Within AFQMC on the volume (with the RPA's size correction), monoclinic MgInF5 [C2/c, No. 15] is found to have a bulk modulus by AFQMC of 96 GPa, a volume by AFQMC of 13.01 Å³ per atom and a correction by AFQMC to the volume of -0.5 %.